PtOF2 (Pca21) | DFT-HSE06 | calculated Eg (1L) 2.48 eV
YI2Cl (C2/m) | DFT-HSE06 | calculated Eg (1L) 4.17 eV